Simulation summary

When BaPdSiSr (R3m) is calculated with r²SCAN+rVV10, the interlayer spacing in the crystal is 8.52 Å and the closest atomic contact between neighboring layers is 5.01 Å.
We ran r²SCAN+rVV10 on HfS₄Sb (C2/m) and found that its interlayer spacing in the crystal is 5.88 Å and its closest atomic contact between neighboring layers is 3.58 Å.